First-principles data

- As1 La3 Sb3 Sr2 (space group P6₃/mcm): DFT-r2SCAN conventional cell volume (Z = 2) 587.7 Å³
- Al3 Cu4 La2 Zn1 (space group P-4m2): DFT-r2SCAN conventional cell volume (Z = 1) 186.0 Å³, volume per atom 18.60 Å³
- Pd1 S1 Sn1 (space group P2₁3): DFT-HSE06 conventional cell volume 231.4 Å³, number of formula units Z 4
- Ga2B4As3N3 (space group P3m1): MACE-MPA-0 (machine-learned potential) conventional cell volume 146.5 Å³, number of atoms in the cell 12
- Mo3 O16 W1 Zr2 (space group P1): PET-OMAD-S (machine-learned potential) conventional cell volume 283.6 Å³, number of atoms in the cell 22, volume per atom 12.89 Å³
- Bi1 Eu1 Ge1 O6 (space group P312): r2SCAN+rVV10 conventional cell volume (9 atoms) 117.5 Å³, volume per atom 13.06 Å³
- Ag1 Au1 Pd2 Sn1 (space group P3m1): r2SCAN-L conventional cell volume (Z = 1) 97.00 Å³
- In1 La1 Mg1 Zn1 (space group F-43m): DFT-PBEsol conventional cell volume (Z = 4) 379.2 Å³